Y6Ga6Se2S in C2/m / r2SCAN meta-GGA / mean separation ⟨d⟩ between selenium and its 6 closest neighbors 2.932 Å / mean separation ⟨d⟩ between sulfur and its 6 closest neighbors 2.882 Å